Computed values

formula, space group, functional, result
Au1 K4 Rb1 Sb2, R-3m, vdW-DF3-opt1, volume of the conventional unit cell (hexagonal axes) 856.2 Å³; number of formula units Z 3; volume per atom 35.68 Å³
Cl1 In1 S1, R3m, r²SCAN+D3(BJ), volume of the conventional unit cell (hexagonal axes) 247.8 Å³; number of formula units Z 3
NaMg2InSe3S, Cm, HSE06, volume of the conventional unit cell 438.2 Å³; number of formula units Z 2
L12 TaIr₃, Pm-3m, LDA, volume of the conventional unit cell (Z = 1) 57.32 Å³
ordered AgIn₀.₅Al₁.₅, Fmm2, MACE-MPA-0 (machine-learned potential), volume of the conventional unit cell 460.8 Å³; number of atoms in the cell 24
HfTiSi2, Pmmn, MACE-MPA-0 (machine-learned potential), volume of the conventional unit cell 129.4 Å³; number of formula units Z 2
Ge2 Pt6 Si1, P-6, PET-OMat-S (machine-learned potential), volume of the conventional unit cell 140.3 Å³; number of formula units Z 1
Ag1 F3 Li2, P-3m1, PET-MAD-S 1.6 (machine-learned potential), volume of the conventional unit cell 59.88 Å³; number of formula units Z 1
rock-salt CsCl, Fm-3m, PET-MAD-S 1.6 (machine-learned potential), volume of the conventional unit cell (8 atoms) 341.2 Å³; volume per atom 42.65 Å³
Sc4TaN5, I4/m, r²SCAN, volume of the conventional unit cell 220.8 Å³; number of formula units Z 2
As2 Ca1 Si1, I-42d, r²SCAN, volume of the conventional unit cell 386.6 Å³; number of atoms in the cell 16
Mg3 Se1 Te2, Imm2, PBEsol, volume of the conventional unit cell 369.3 Å³; number of atoms in the cell 12
Cs3 Nb1 O4, Imm2, HSE06, volume of the conventional unit cell (16 atoms) 430.8 Å³
Ga2 O1 Ti6, Fm-3m, HSE06, volume of the conventional unit cell 526.3 Å³; number of formula units Z 4
Cd2TeCl2, P-3m1, r²SCAN+rVV10, volume of the conventional unit cell 131.0 Å³; number of formula units Z 1
Ag1 Cu1 Ga1 In1 Te4, I-4, HSE06, volume of the conventional unit cell (16 atoms) 490.9 Å³